Simulation summary

cuprous oxide in #224, point defect Mn_Cu by DD-RSH-CAM (remark: further charges may be stable) => transition level above valence band (+1/0) 2.17 eV, transition level below conduction band (+1/0) 0.19 eV
CaAlO(BO3) in #37, point defect V_O, 8d: 0.15, 0.37, 0.73 by r2SCAN with HSE06 band edges (remark: further charges may be stable; From another starting structure this defect rearranged the whole cell, so a lower form exists, its energies are upper limits, and its levels may be wrong) => transition level above valence band (+2/0) 3.56 eV, transition level below conduction band (+2/0) 3.02 eV
Bi3GaS6 in #36, point defect H_i by r2SCAN+rVV10 with HSE06 band edges => transition level above valence band (+1/-1) 1.65 eV, transition level below conduction band (+1/-1) 0.50 eV
Cu2CdSiTe2S2 in #42, point defect Li_Cd by HSE06 => transition level above valence band (0/-1) 0.05 eV, transition level below conduction band (0/-1) 1.12 eV